Calculated properties

Compound & Symmetry & Method & Result & observed \\
\hline
fcc scandium (Sc) & - & DFT (r2SCAN) & energy above hull 70 meV/atom; cohesive energy 3.96 eV/atom; states at Fermi level 0.97 per eV per atom; unenhanced Sommerfeld coefficient 2.28 mJ/(mol K²); density 2.93 g/cm³ & Sc (P63/mmc): cohesive energy = 377.8 kJ/mol (enthalpy of atomisation); Sc (hex, P63/mmc): Sommerfeld coefficient = 11 mJ/(mol K²); Sc (α, P63/mmc): density = 2.99 g/cm³ (293 K) \\
Rb3U3SnSe8 & R-3m & r2SCAN+rVV10 & energy above hull 5 meV/atom; cohesive energy 4.48 eV/atom; states at Fermi level 0.29 per eV per atom; unenhanced Sommerfeld coefficient 10.3 mJ/(mol K²); density 5.78 g/cm³; formation energy with spin-orbit coupling -1.435 eV/atom & - \\
BaZn2Ga2 & I4/mmm & DFT (r2SCAN) & energy above hull 54 meV/atom; cohesive energy 2.49 eV/atom; states at Fermi level 0.42 per eV per atom; unenhanced Sommerfeld coefficient 5.00 mJ/(mol K²); density 6.15 g/cm³ & - \\
Cu$_4$Sc$_3$ & #139 & DFT (r2SCAN) & energy above hull 73 meV/atom; cohesive energy 4.14 eV/atom; states at Fermi level 0.50 per eV per atom; unenhanced Sommerfeld coefficient 8.26 mJ/(mol K²); density 5.68 g/cm³ & - \\
NbVMn2 & Pmma & DFT (r2SCAN) & energy above hull 82 meV/atom; cohesive energy 4.43 eV/atom; states at Fermi level 0.69 per eV per atom; unenhanced Sommerfeld coefficient 6.48 mJ/(mol K²); density 7.35 g/cm³ & - \\
IrCo$_3$Se$_8$ & #12 & r2SCAN+rVV10 & energy above hull 75 meV/atom; cohesive energy 3.98 eV/atom; states at Fermi level 0.65 per eV per atom; unenhanced Sommerfeld coefficient 18.4 mJ/(mol K²); density 7.57 g/cm³; formation energy with spin-orbit coupling -0.305 eV/atom & - \\
Mg4Pt5Zn & P4/mmm & DFT (r2SCAN) & energy above hull 3 meV/atom; cohesive energy 4.53 eV/atom; states at Fermi level 0.20 per eV per atom; unenhanced Sommerfeld coefficient 4.6 mJ/(mol K²); density 12.45 g/cm³; formation energy with spin-orbit coupling -0.819 eV/atom & - \\
Ir$_2$NbTaSr & #119 & DFT (r2SCAN) & energy above hull 0.0 meV/atom; cohesive energy 6.60 eV/atom; states at Fermi level 0.55 per eV per atom; unenhanced Sommerfeld coefficient 6.45 mJ/(mol K²); density 11.64 g/cm³; formation energy with spin-orbit coupling -0.521 eV/atom & - \\
IrYAs & #189 & DFT (r2SCAN) & energy above hull 120 meV/atom; cohesive energy 5.80 eV/atom; states at Fermi level 0.38 per eV per atom; unenhanced Sommerfeld coefficient 2.67 mJ/(mol K²); density 10.8 g/cm³; formation energy with spin-orbit coupling -1.076 eV/atom & - \\
PtRh$_2$Ni$_6$ & #12 & DFT (r2SCAN) & energy above hull 20 meV/atom; cohesive energy 4.96 eV/atom; states at Fermi level 1.09 per eV per atom; unenhanced Sommerfeld coefficient 23.22 mJ/(mol K²); density 11.58 g/cm³; formation energy with spin-orbit coupling -0.021 eV/atom & - \\
In$_2$Rh$_2$Ba$_3$ & #57 & DFT (r2SCAN) & energy above hull 10 meV/atom; cohesive energy 3.57 eV/atom; states at Fermi level 0.61 per eV per atom; unenhanced Sommerfeld coefficient 10.15 mJ/(mol K²); density 6.62 g/cm³ & - \\
Sr5Au3 & I4/mcm & DFT (r2SCAN) & energy above hull 11 meV/atom; cohesive energy 3.05 eV/atom; states at Fermi level 0.56 per eV per atom; unenhanced Sommerfeld coefficient 10.56 mJ/(mol K²); density 6.41 g/cm³; formation energy with spin-orbit coupling -0.648 eV/atom & - \\
PtAgCl$_2$F$_4$ & #12 & DFT (r2SCAN) & energy above hull 21 meV/atom; cohesive energy 2.99 eV/atom; states at Fermi level 0.33 per eV per atom; unenhanced Sommerfeld coefficient 6.24 mJ/(mol K²); density 5.72 g/cm³; formation energy with spin-orbit coupling -1.179 eV/atom & - \\
AlGa$_2$Rh & #63 & DFT (r2SCAN) & energy above hull 69 meV/atom; cohesive energy 4.19 eV/atom; states at Fermi level 0.28 per eV per atom; unenhanced Sommerfeld coefficient 2.60 mJ/(mol K²); density 7.40 g/cm³ & - \\
Al$_3$CoW$_9$C$_3$ & #194 & DFT (r2SCAN) & energy above hull 73 meV/atom; cohesive energy 6.98 eV/atom; states at Fermi level 0.44 per eV per atom; unenhanced Sommerfeld coefficient 16.6 mJ/(mol K²); density 14.4 g/cm³; formation energy with spin-orbit coupling -0.085 eV/atom & - \\
CsV2TeO8 & P-3 & DFT (r2SCAN) & energy above hull 63 meV/atom; cohesive energy 4.97 eV/atom; states at Fermi level 0.34 per eV per atom; unenhanced Sommerfeld coefficient 9.6 mJ/(mol K²); density 3.87 g/cm³; formation energy with spin-orbit coupling -2.043 eV/atom & - \\
Na2AgPuBr8 & P2/m & r2SCAN+rVV10 & energy above hull 60 meV/atom; cohesive energy 3.03 eV/atom; states at Fermi level 0.21 per eV per atom; unenhanced Sommerfeld coefficient 6.0 mJ/(mol K²); density 4.72 g/cm³; formation energy with spin-orbit coupling -1.280 eV/atom & - \\
TiCu2P2 & P-3m1 & DFT (r2SCAN) & energy above hull 0.0 meV/atom; cohesive energy 4.45 eV/atom; states at Fermi level 0.18 per eV per atom; unenhanced Sommerfeld coefficient 2.10 mJ/(mol K²); density 5.52 g/cm³ & - \\
Mg$_7$Y$_2$ & #166 & DFT (r2SCAN) & energy above hull 50 meV/atom; cohesive energy 2.29 eV/atom; states at Fermi level 0.67 per eV per atom; unenhanced Sommerfeld coefficient 14.31 mJ/(mol K²); density 2.53 g/cm³ & - \\
Pd8GaSb2 & Immm & DFT (r2SCAN) & energy above hull 34 meV/atom; cohesive energy 4.16 eV/atom; states at Fermi level 0.31 per eV per atom; unenhanced Sommerfeld coefficient 7.9 mJ/(mol K²); density 10.73 g/cm³; formation energy with spin-orbit coupling -0.446 eV/atom & - \\
BaMg2In & Cmcm & DFT (r2SCAN) & energy above hull 58 meV/atom; cohesive energy 2.24 eV/atom; states at Fermi level 0.65 per eV per atom; unenhanced Sommerfeld coefficient 6.12 mJ/(mol K²); density 3.87 g/cm³ & - \\
AlPtLa & #189 & DFT (r2SCAN) & energy above hull 13 meV/atom; cohesive energy 5.51 eV/atom; states at Fermi level 0.65 per eV per atom; unenhanced Sommerfeld coefficient 4.56 mJ/(mol K²); density 9.15 g/cm³; formation energy with spin-orbit coupling -1.100 eV/atom & - \\
ZnCu$_{14}$Pd & #38 & DFT (r2SCAN) & energy above hull 31 meV/atom; cohesive energy 3.80 eV/atom; states at Fermi level 0.26 per eV per atom; unenhanced Sommerfeld coefficient 9.9 mJ/(mol K²); density 9.33 g/cm³ & - \\
Mo$_3$Nb$_2$ & #123 & DFT (r2SCAN) & energy above hull 14 meV/atom; cohesive energy 6.07 eV/atom; states at Fermi level 0.58 per eV per atom; unenhanced Sommerfeld coefficient 6.85 mJ/(mol K²); density 9.55 g/cm³ & Nb0.4Mo0.6 (alloy, bcc, Im-3m): Sommerfeld coefficient = 1.62 mJ/(mol K²) \\
Zr2Au3Al4 & Cmce & DFT (r2SCAN) & energy above hull 5 meV/atom; cohesive energy 4.62 eV/atom; states at Fermi level 0.29 per eV per atom; unenhanced Sommerfeld coefficient 6.12 mJ/(mol K²); density 9.25 g/cm³; formation energy with spin-orbit coupling -0.645 eV/atom & - \\
Pt$_3$Sr$_5$Ba & #10 & DFT (r2SCAN) & energy above hull 11 meV/atom; cohesive energy 3.82 eV/atom; states at Fermi level 0.30 per eV per atom; unenhanced Sommerfeld coefficient 6.39 mJ/(mol K²); density 5.54 g/cm³; formation energy with spin-orbit coupling -0.653 eV/atom & - \\
Cu2VSe4 & P-42m & r2SCAN+rVV10 & energy above hull 81 meV/atom; cohesive energy 3.89 eV/atom; states at Fermi level 0.77 per eV per atom; unenhanced Sommerfeld coefficient 12.67 mJ/(mol K²); density 5.09 g/cm³ & - \\
D019 Fe$_3$Ge & - & DFT (r2SCAN) & energy above hull 37 meV/atom; cohesive energy 4.51 eV/atom; states at Fermi level 0.53 per eV per atom; unenhanced Sommerfeld coefficient 5.04 mJ/(mol K²); density 8.13 g/cm³ & - \\
Sc$_7$Sb & #225 & DFT (r2SCAN) & energy above hull 126 meV/atom; cohesive energy 4.05 eV/atom; states at Fermi level 0.97 per eV per atom; unenhanced Sommerfeld coefficient 18.32 mJ/(mol K²); density 3.78 g/cm³; formation energy with spin-orbit coupling -0.210 eV/atom & - \\
CuPdMgSr & #160 & DFT (r2SCAN) & energy above hull 51 meV/atom; cohesive energy 3.23 eV/atom; states at Fermi level 0.39 per eV per atom; unenhanced Sommerfeld coefficient 3.68 mJ/(mol K²); density 5.04 g/cm³ & - \\
SnIn$_3$Ag & #69 & DFT (r2SCAN) & energy above hull 120 meV/atom; cohesive energy 2.58 eV/atom; states at Fermi level 0.40 per eV per atom; unenhanced Sommerfeld coefficient 4.75 mJ/(mol K²); density 7.46 g/cm³; formation energy with spin-orbit coupling 0.081 eV/atom & - \\
Al$_5$Ga$_3$La$_2$ & #115 & DFT (r2SCAN) & energy above hull 44 meV/atom; cohesive energy 3.90 eV/atom; states at Fermi level 0.48 per eV per atom; unenhanced Sommerfeld coefficient 11.3 mJ/(mol K²); density 4.98 g/cm³ & - \\